First-principles data

Crystal, Space group, Case, Functional, Remark, Result, lab value
Pt₃NiBa₂Sb₄, "P-4m2, no. 115", -, r²SCAN, -, "electrons per atom (filled shells, Ba 5p) 6.0; band centre from the Fermi level (filled shells, Ba 5p) -13.47 eV; electrons per atom (filled shells, Ni 3d) 9.0; band centre from the Fermi level (filled shells, Ni 3d) -1.33 eV; electrons per atom (filled shells, Pt 5d) 9.2; band centre from the Fermi level (filled shells, Pt 5d) -3.52 eV", -
IrPtBa₂N₂, "Pmmm, no. 47", -, r²SCAN, -, electron phonon coupling lambda 0.11; three lowest branches share of lambda 18 %; superconducting temperature 0.00 K; superconducting temperature anisotropic 0.00 K; Sommerfeld coefficient with phonon enhancement 4.5 mJ/(K² mol of formula units); states of both spins at Fermi level 0.29 per eV per atom, -
Ag3Se2, C2/m, -, r²SCAN, -, permittivity at 633 nm (ε1) 5.5; permittivity at 633 nm (ε2) 7.0, -
AgCd2AlS4, I-42m, (001) surface, r²SCAN, -, surface energy 0.58 J/m², -
CuAg₂PS₄, "Pmn2₁, no. 31", -, r²SCAN, -, energy of formation -0.28 eV per atom, -
Ta-Pb-Ti-Ge-O glass (cation ratio Ta:Pb:Ti:Ge = 56:29:8:7), -, -, r2SCAN+rVV10, a learned potential made the glass, harmonic heat capacity (100 K) 0.137 J/(g K); harmonic heat capacity (150 K) 0.189 J/(g K); harmonic heat capacity (200 K) 0.229 J/(g K); harmonic heat capacity (250 K) 0.260 J/(g K); harmonic heat capacity (300 K) 0.282 J/(g K); harmonic heat capacity (400 K) 0.312 J/(g K), -
ordered In₀.₈Ga₀.₂As₀.₆Sb₀.₄, "R3m, no. 160", -, PBEsol, -, elastic constant C44 21.80 GPa; Poisson's ratio (Hill average) 0.300; Vickers hardness (empirical estimate) 3.494 GPa; longitudinal speed of sound in a polycrystal 3.807 km/s; transverse speed of sound in a polycrystal 2.034 km/s; elastic Debye temperature 218.7 K, -
SrAl12O19, P63mc, -, r²SCAN, -, spontaneous polarisation 5.3 μC/cm²; switching barrier upper bound 0.6 meV/atom; polar well depth upper bound 0.6 meV/atom; ideal switching field upper bound 3.2 MV/cm; non-polar reference's energy above the crystal 0.6 meV/atom, -
V₃Nd₂O₁₀, "I4/mmm, no. 139", (001)-oriented surface, r²SCAN, -, work function 7.03 eV, -
primitive-mixed CuAu SnZnCu₂S₄, -, -, r2SCAN + SOC, "The undoped crystal's own electrons and holes change the coefficient by 10 μV/K or more up to 10¹⁸ per cm³ at 300 K, up to 10²⁰ at 600 K and up to 10²⁰ at 900 K, and the second set's often at heavier doping and lower temperature too. Those values, of which some even have their sign reversed, hang on the gap, and on giving electrons and holes the same relaxation time. r2SCAN usually makes a gap too narrow. HSE06 gives these bands a gap of 0.98 eV", undoped Seebeck coefficient with scattering by density of states (300 K) -334 μV/K; undoped Seebeck coefficient with scattering by density of states (600 K) -203 μV/K; undoped Seebeck coefficient with scattering by density of states (900 K) -156 μV/K, -
CuCo, "R-3m, no. 166", -, r²SCAN, -, interband ε2 (3 eV) 11; interband ε2 (5 eV) 4.7, -
ThSrP₂, "R-3m, no. 166", -, r2SCAN+rVV10, -, mean electron mass 0.30 electron masses, -
Co₅ScP₃, "Pnma, no. 62", -, r²SCAN, -, log moment slope with log volume 1.86; hydrostatic bulk modulus 214 GPa, -
Al₂O₃ glass, -, lead-for-aluminum substitution, HSE06, this method failed its lab check; a learned potential made the glass, standard deviation over sites of the transition level above valence band (+1/0) 0.50 eV; standard deviation over sites of the transition level above valence band (0/-1) 0.53 eV; standard deviation over sites of the transition level above valence band (+1/-1) 0.46 eV, -
Ca2Mg3Zn, P63/mmc, "neutral Mg-on-Zn antisite, 36-atom cell", r²SCAN, -, density of states within about 0.4 eV of the Fermi level 0.547 states/eV per atom, -
NiSc₂Si, "Fm-3m, no. 225", -, r2SCAN+rVV10, -, energy of formation -0.58 eV per atom, -
Be2SiO4, R-3, -, B3LYP, -, static permittivity 6.0, static permittivity = 6.21 (phenakite)
Sn₆PtSr₂, "Amm2, no. 38", -, r²SCAN, -, states at the Fermi level per eV per atom of its element (Sr 4d) 0.36; states at the Fermi level per eV per atom of its element (Pt 5d) 0.22; states at the Fermi level per eV per atom of its element (Sn 5s) 0.031; states at the Fermi level per eV per atom of its element (Sn 5p) 0.35, -
MnBi₂Te₄, "R-3m, no. 166", -, HSEsol, -, bulk modulus 32 GPa, -
CuCoTi, "I4mm, no. 107", -, PBEsol, -, theoretical band gap 0.00 eV, -
NiLaN, "P4₂/mmc, no. 131", -, r²SCAN, -, energy of formation -0.96 eV per atom, -
TaCuO₃, "R-3c, no. 167", temperature: 300, Boltzmann equation in r2SCAN+U, -, "mean lattice thermal conductivity in r2SCAN+U at 300 K 5.42 W/(m K); lattice thermal conductivity in its worst direction at 300 K by the Boltzmann equation in r2SCAN+U 5.10 W/(m K); ratio of the best direction's lattice thermal conductivity to the worst's at 300 K by the Boltzmann equation in r2SCAN+U 1.19; mean width of the phonons, as a share of their frequency, in r2SCAN+U at 300 K 3.9 %; share of the lattice thermal conductivity that is tunnelling between modes at 300 K by the Boltzmann equation in r2SCAN+U 10.90 %", -
CuRh₄, "R-3m, no. 166", "(10-11)-oriented surface, 9.2 Å film", HSE12s, doubtful: it includes the strain energy of another functional's geometry, surface energy 2.40 J/m², -
Y₆C₂PTe₃, "C2/m, no. 12", -, r²SCAN, -, plasma frequency 2.48 eV; rms Fermi velocity 4.71 ×10⁵ m/s; resistivity times mean free path 40.1 ×10⁻¹⁶ Ω m²; lowest plasma frequency 1.80 eV; highest plasma frequency 2.76 eV; resistivity times mean free path along best axis 33.0 ×10⁻¹⁶ Ω m², -